DFT results

At the an index that was given by hand level, WReB$_4$ in P-6m2, no. 187 (gap: HSE06) (remark: with an index that was given by hand) shows a reticle-induced offset in best focus between two pitches of 5.6 nm, a thickness giving an optical density (OD) of 3 at a wavelength of 193 nm of 44 nm, a contrast of the reticle's dense line/space pattern of 97.5 %, a n$_{film}$(193 nm) of 2.80 and a k (film, λ = 193 nm) of 2.29.